DFT results

YFe2 [Fd-3m] by PET-OMat-S (machine-learned potential) => unit cell volume 380.0 Å³, number of atoms in the cell 24, volume per atom 15.83 Å³
Ag2Br6Ge [#148] by r²SCAN+rVV10 => unit cell volume (hexagonal axes) 716.3 Å³, number of formula units Z 3
PtAu2ZrO5 [Pnma] by DFT-r2SCAN => cell volume (36 atoms) 479.9 Å³
Ba3Dy2P4S16 [#60] by B3LYP => conventional cell volume (100 atoms) 2716 Å³
RhTe2 [#58] by PET-OMAD-S (machine-learned potential) => unit cell volume 141.5 Å³, number of atoms in the cell 6
Br6K2RbSc [#146] by DFT-HSE06 => unit cell volume (hexagonal axes, 30 atoms) 1163 Å³
C7H5N4Tl [#15] by r²SCAN+rVV10 => unit cell volume 1525 Å³, number of formula units Z 8
ScNbO4 [I41/amd] by DFT-PBEsol => cell volume 309.2 Å³, number of formula units Z 4, volume per atom 12.88 Å³